First-principles data

compound & symmetry & functional & result \\
\hline
orthorhombic NiCrO$_4$ & Cmcm & r²SCAN+rVV10 & volume of the conventional unit cell (24 atoms) 266.6 Å³; volume per atom 11.11 Å³ \\
orthorhombic PtPb$_4$ & Ccce & DFT (LDA) & volume of the conventional unit cell (Z = 4) 522.2 Å³ \\
tetragonal Ca$_3$La$_4$ & I4/mmm & BLYP & cell volume V (14 atoms) 573.5 Å³ \\
tetragonal Ag$_3$Al$_5$ & P4/mmm & PET-OMAD-S (machine-learned potential) & volume of the unit cell (Z = 1) 130.0 Å³ \\
Ta3W4GeSi13 & I4mm & r²SCAN+rVV10 & unit cell volume (Z = 2) 583.4 Å³; volume per atom 13.89 Å³ \\
CuCd2NpO6 & C2/m & DFT-r2SCAN & volume of the conventional unit cell (20 atoms) 262.8 Å³ \\
orthorhombic Fr$_2$CdTe$_2$ & Ibam & DFT-PBEsol & cell volume V (Z = 4) 915.0 Å³; volume per atom 45.75 Å³ \\
monoclinic InRhTiO$_5$ & P2$_1$/c & DFT-r2SCAN & cell volume (Z = 8) 713.0 Å³; volume per atom 11.14 Å³ \\
tetragonal Hf$_3$Zn$_2$Ga$_{10}$Al & P4mm & r²SCAN+rVV10 & cell volume 261.9 Å³; number of atoms in the cell 16 \\
SrAuZn2Sn & I4mm & PET-MAD-S 1.6 (machine-learned potential) & cell volume V (Z = 2) 228.1 Å³; volume per atom 22.81 Å³ \\
Co2TeSe & P4mm & r²SCAN+rVV10 & cell volume 80.28 Å³; number of formula units Z 1 \\
rhombohedral V$_6$AgSe$_8$ & R$\bar{3}$ & SevenNet-l3i5 (machine-learned potential) & unit cell volume (hexagonal axes, 45 atoms) 890.8 Å³ \\